Calculated properties

crystal	space group	theory	result
La₂YIr₄Ge₃	P4̄m2	r2SCAN meta-GGA	average La Bader charge 1.61 e; average Y Bader charge 1.57 e; average Ir Bader charge -1.21 e; average Ge Bader charge 0.01 e
MnCo₃Zn	Cmcm	r2SCAN meta-GGA	average Mn Bader charge 0.46 e; average Co Bader charge -0.18 e; average Zn Bader charge 0.09 e